DFT results

formula  case  functional  metastable transition level above valence band (+2/+1) [eV]
indium phosphide  oxygen–sulfur complex (OP–SP)  DFT (r2SCAN)  0.60